DFT results

With DFT-r2SCAN, we obtain for SnHf₆Sb₂ (P6̄2m) a C_abs/V of a small sphere in water (400–700 nm) of 18 μm²/μm³ and a C_abs/V of a small sphere in water (700–1350 nm) of 3.3 μm²/μm³. With DFT-r2SCAN, we obtain for MnHf (Pm3̄m) a C_abs/V of a small sphere in water (400–700 nm) of 19 μm²/μm³ and a C_abs/V of a small sphere in water (700–1350 nm) of 8.9 μm²/μm³. With DFT-r2SCAN, we obtain for RuZr₃N (Cmcm) a C_abs/V of a small sphere in water (400–700 nm) of 14 μm²/μm³ and a C_abs/V of a small sphere in water (700–1350 nm) of 4.9 μm²/μm³. With DFT-r2SCAN, we obtain for La2IrCu (Amm2) a C_abs/V of a small sphere in water (400–700 nm) of 15 μm²/μm³ and a C_abs/V of a small sphere in water (700–1350 nm) of 6.6 μm²/μm³. Calculations on Pd₆La₂BSb (R3̄m) with DFT-r2SCAN yield a C_abs/V of a small sphere in water (400–700 nm) of 19 μm²/μm³ and a C_abs/V of a small sphere in water (700–1350 nm) of 6.9 μm²/μm³. With DFT-r2SCAN, we obtain for Ga₂Zn₂Mg₂La (R3̄m) a C_abs/V of a small sphere in water (400–700 nm) of 11 μm²/μm³ and a C_abs/V of a small sphere in water (700–1350 nm) of 4.4 μm²/μm³. Calculations on CuPt₃Sr₂Si₄ (P4̄m2) with DFT-r2SCAN yield a C_abs/V of a small sphere in water (400–700 nm) of 30 μm²/μm³ and a C_abs/V of a small sphere in water (700–1350 nm) of 5.2 μm²/μm³. Calculations on Co2PdPtSi2 (P4mm) with DFT-r2SCAN yield a C_abs/V of a small sphere in water (400–700 nm) of 12 μm²/μm³ and a C_abs/V of a small sphere in water (700–1350 nm) of 5.0 μm²/μm³. Calculations on Ni₄ScP₃ (P4/mmm) with DFT-r2SCAN yield a C_abs/V of a small sphere in water (400–700 nm) of 16 μm²/μm³ and a C_abs/V of a small sphere in water (700–1350 nm) of 8.4 μm²/μm³. Calculations on In₆MgCa₅ (Immm) with DFT-r2SCAN yield a C_abs/V of a small sphere in water (400–700 nm) of 22 μm²/μm³ and a C_abs/V of a small sphere in water (700–1350 nm) of 4.3 μm²/μm³. Calculations on In₂Zn₂Ag₅ (P1̄) with DFT-r2SCAN yield a C_abs/V of a small sphere in water (400–700 nm) of 11 μm²/μm³ and a C_abs/V of a small sphere in water (700–1350 nm) of 2.1 μm²/μm³. Calculations on AuSb₂P (Pmm2) with DFT-r2SCAN yield a C_abs/V of a small sphere in water (400–700 nm) of 9.0 μm²/μm³ and a C_abs/V of a small sphere in water (700–1350 nm) of 3.4 μm²/μm³. Calculations on LaZrIn2 (P4/mmm) with DFT-r2SCAN yield a C_abs/V of a small sphere in water (400–700 nm) of 15 μm²/μm³ and a C_abs/V of a small sphere in water (700–1350 nm) of 5.2 μm²/μm³. Calculations on NiIr (C2/m) with DFT-r2SCAN yield a C_abs/V of a small sphere in water (400–700 nm) of 8.5 μm²/μm³ and a C_abs/V of a small sphere in water (700–1350 nm) of 1.8 μm²/μm³. Calculations on RuSmAsO (P4/nmm) with DFT-r2SCAN yield a C_abs/V of a small sphere in water (400–700 nm) of 13 μm²/μm³ and a C_abs/V of a small sphere in water (700–1350 nm) of 3.4 μm²/μm³. Calculations on Ca4Au2N (I4/mmm) with DFT-r2SCAN yield a C_abs/V of a small sphere in water (400–700 nm) of 33 μm²/μm³ and a C_abs/V of a small sphere in water (700–1350 nm) of 7.8 μm²/μm³. With DFT-r2SCAN, we obtain for Ga₄Pt₃RuY₂ (P4̄m2) a C_abs/V of a small sphere in water (400–700 nm) of 20 μm²/μm³ and a C_abs/V of a small sphere in water (700–1350 nm) of 5.8 μm²/μm³. With DFT-r2SCAN, we obtain for AlPdV₆ (Pm3̄) a C_abs/V of a small sphere in water (400–700 nm) of 11 μm²/μm³ and a C_abs/V of a small sphere in water (700–1350 nm) of 3.1 μm²/μm³. With DFT-r2SCAN, we obtain for IrCo₄Nb (F4̄3m) a C_abs/V of a small sphere in water (400–700 nm) of 10 μm²/μm³ and a C_abs/V of a small sphere in water (700–1350 nm) of 3.6 μm²/μm³. Calculations on Zn₆AgPt (P6̄m2) with DFT-r2SCAN yield a C_abs/V of a small sphere in water (400–700 nm) of 19 μm²/μm³ and a C_abs/V of a small sphere in water (700–1350 nm) of 1.6 μm²/μm³. Calculations on AlNi₄Sc (F4̄3m) with DFT-r2SCAN yield a C_abs/V of a small sphere in water (400–700 nm) of 18 μm²/μm³ and a C_abs/V of a small sphere in water (700–1350 nm) of 3.8 μm²/μm³. With DFT-r2SCAN, we obtain for Ni₂LaB₂C (I4/mmm) a C_abs/V of a small sphere in water (400–700 nm) of 17 μm²/μm³ and a C_abs/V of a small sphere in water (700–1350 nm) of 7.9 μm²/μm³. With DFT-r2SCAN, we obtain for Zr₂BC (Cmcm) a C_abs/V of a small sphere in water (400–700 nm) of 13 μm²/μm³ and a C_abs/V of a small sphere in water (700–1350 nm) of 6.0 μm²/μm³. With DFT-r2SCAN, we obtain for ZnIrRh₄ (Pmmm) a C_abs/V of a small sphere in water (400–700 nm) of 8.0 μm²/μm³ and a C_abs/V of a small sphere in water (700–1350 nm) of 1.7 μm²/μm³.